DFT-r2SCAN gives hexagonal barium aluminum borate difluoride (P6̄2c) (remark: signs depend on the cell's orientation) a piezoelectric coefficient d11 of 1.6 pC/N.